Computed values

an independent-particle absorption spectrum (r²SCAN, shifted to HSE06's gap) run on CsSbS2 (space group P21/c) finished: calculated optical absorption edge minus bandgap = 0.17 eV, Δn at 589 nm = 0.468, optical constant n at 589 nm = 2.61
an independent-particle absorption spectrum (r²SCAN, shifted to HSE06's gap) run on Lu2 O7 Pb4 (space group Iba2) finished: calculated optical absorption edge minus bandgap = 0.17 eV, Δn at 589 nm = 0.021, optical constant n at 589 nm = 2.34
an independent-particle absorption spectrum (r²SCAN+D4, shifted to HSE06's gap) run on Ge1 S1 (space group C2/m) finished: calculated optical absorption edge minus bandgap = 0.63 eV, Δn at 589 nm = 0.972, optical constant n at 589 nm = 3.23; vs observed: Ge1 S1 (Pnma): refractive index 3.5 (single crystal, 298 K, zero-frequency limit, electronic part only)
an independent-particle absorption spectrum (r²SCAN+U, shifted to HSE06's gap) run on La2 Mg1 O6 Ti1 (space group P21/c), gap: HSE06, wavelength: 589, thickness: 500 finished: calculated optical absorption edge minus bandgap = 0.15 eV, optical constant n at 589 nm = 2.16, Δn at 589 nm = 0.028